Simulation summary

r2SCAN predicts that Sn6Si3Ge (Cm) has a formation energy referenced to the Imm2 phases of Sn3Si2 and Sn3Ge2 of 1.040 meV/atom.